Formula  Space group  Case  Functional  Result
orthorhombic SrAl2Se2S2  Cccm, no. 66  absolute temperature 300 K  r2SCAN+rVV10  lattice thermal conductivity 2.8 W/(m K); isotopically pure lattice thermal conductivity 2.8 W/(m K); lattice thermal conductivity in 100 nm grains 2.0 W/(m K); lattice thermal diffusivity 1.9 mm²/s; isochoric heat capacity 1.48 MJ/(m³ K); heat capacity weighted anharmonic linewidth percent of frequency 1.6
rhombohedral Ga3AlO6  R-3, no. 148  absolute temperature 600 K  DFT-r2SCAN  lattice thermal conductivity 6.0 W/(m K); isotopically pure lattice thermal conductivity 6.0 W/(m K); lattice thermal conductivity in 100 nm grains 4.4 W/(m K); lattice thermal diffusivity 1.5 mm²/s; isochoric heat capacity 4.03 MJ/(m³ K); heat capacity weighted anharmonic linewidth percent of frequency 3.7
rhombohedral Sr6YSc(BO3)6  R-3, no. 148  absolute temperature 600 K  DFT-r2SCAN  lattice thermal conductivity 1.1 W/(m K); isotopically pure lattice thermal conductivity 1.1 W/(m K); lattice thermal conductivity in 100 nm grains 1.1 W/(m K); lattice thermal diffusivity 0.39 mm²/s; isochoric heat capacity 2.86 MJ/(m³ K); heat capacity weighted anharmonic linewidth percent of frequency 6.8
monoclinic CaSO3 (calcium sulfite)  P2_1/c, no. 14  absolute temperature 600 K  DFT-r2SCAN  lattice thermal conductivity (a) 1.3 W/(m K); lattice thermal conductivity (b) 2.1 W/(m K); lattice thermal conductivity (c) 2.0 W/(m K)
monoclinic RbC4O2N2H3S (rubidium 2-thiobarbiturate)  C2/m, no. 12  absolute temperature 300 K  DFT-r2SCAN  lattice thermal conductivity (a) 0.54 W/(m K)
monoclinic BaSrMgSi2O7  P2_1, no. 4  absolute temperature 600 K  DFT-r2SCAN  lattice thermal conductivity (a) 1.1 W/(m K); lattice thermal conductivity (b) 2.0 W/(m K); lattice thermal conductivity (c) 2.0 W/(m K)
monoclinic La2Br5  P2_1/m, no. 11  absolute temperature 600 K  r2SCAN+rVV10  lattice thermal conductivity 0.76 W/(m K); isotopically pure lattice thermal conductivity 0.76 W/(m K); lattice thermal conductivity in 100 nm grains 0.64 W/(m K); lattice thermal diffusivity 0.59 mm²/s; isochoric heat capacity 1.29 MJ/(m³ K); heat capacity weighted anharmonic linewidth percent of frequency 4.5
tetragonal CuGaGeTe4  I-4, no. 82  absolute temperature 300 K  r2SCAN+rVV10  lattice thermal conductivity 5.0 W/(m K); isotopically pure lattice thermal conductivity 5.1 W/(m K); lattice thermal conductivity in 100 nm grains 2.9 W/(m K); lattice thermal diffusivity 3.6 mm²/s; isochoric heat capacity 1.38 MJ/(m³ K); heat capacity weighted anharmonic linewidth percent of frequency 1.2
rhombohedral Zn4Se3S  R3m, no. 160  absolute temperature 300 K  DFT-r2SCAN  lattice thermal conductivity 15 W/(m K); isotopically pure lattice thermal conductivity 16 W/(m K); lattice thermal conductivity in 100 nm grains 6.3 W/(m K); lattice thermal diffusivity 8.6 mm²/s; isochoric heat capacity 1.77 MJ/(m³ K); heat capacity weighted anharmonic linewidth percent of frequency 1.4
triclinic Mg4ZrN4  P-1, no. 2  absolute temperature 600 K  DFT-r2SCAN  lattice thermal conductivity (a) 3.3 W/(m K); lattice thermal conductivity (b) 3.5 W/(m K); lattice thermal conductivity (c) 3.2 W/(m K)
orthorhombic CuCrGeS4  Imma, no. 74  absolute temperature 300 K  DFT-r2SCAN  lattice thermal conductivity 9.1 W/(m K); isotopically pure lattice thermal conductivity 9.2 W/(m K); lattice thermal conductivity in 100 nm grains 4.1 W/(m K); lattice thermal diffusivity 4.3 mm²/s; isochoric heat capacity 2.11 MJ/(m³ K); heat capacity weighted anharmonic linewidth percent of frequency 1.4
tetragonal YbBi2O4I  P4/mmm, no. 123  absolute temperature 300 K  DFT-r2SCAN  lattice thermal conductivity 6.0 W/(m K); isotopically pure lattice thermal conductivity 6.0 W/(m K); lattice thermal conductivity in 100 nm grains 4.5 W/(m K); lattice thermal diffusivity 3.0 mm²/s; isochoric heat capacity 1.96 MJ/(m³ K); heat capacity weighted anharmonic linewidth percent of frequency 2.9
monoclinic Ba2CaP2  P2_1/c, no. 14  absolute temperature 600 K  r2SCAN+rVV10  lattice thermal conductivity (a) 0.56 W/(m K); lattice thermal conductivity (b) 0.66 W/(m K); lattice thermal conductivity (c) 0.64 W/(m K)
GeSi  P-6m2  at 600 K  DFT-r2SCAN  lattice thermal conductivity 38 W/(m K); isotopically pure lattice thermal conductivity 41 W/(m K); lattice thermal conductivity in 100 nm grains 14 W/(m K); lattice thermal diffusivity 20 mm²/s; isochoric heat capacity 1.87 MJ/(m³ K); heat capacity weighted anharmonic linewidth percent of frequency 0.89
monoclinic BaAsS3  P2_1/c, no. 14  absolute temperature 600 K  r2SCAN+rVV10  lattice thermal conductivity 0.72 W/(m K); isotopically pure lattice thermal conductivity 0.72 W/(m K); lattice thermal conductivity in 100 nm grains 0.59 W/(m K); lattice thermal diffusivity 0.48 mm²/s; isochoric heat capacity 1.49 MJ/(m³ K); heat capacity weighted anharmonic linewidth percent of frequency 6.0
defect chalcopyrite mercury gallium selenide  -  absolute temperature 600 K  r2SCAN+rVV10  lattice thermal conductivity 1.0 W/(m K); isotopically pure lattice thermal conductivity 1.0 W/(m K); lattice thermal conductivity in 100 nm grains 0.68 W/(m K); lattice thermal diffusivity 0.62 mm²/s; isochoric heat capacity 1.60 MJ/(m³ K); heat capacity weighted anharmonic linewidth percent of frequency 4.1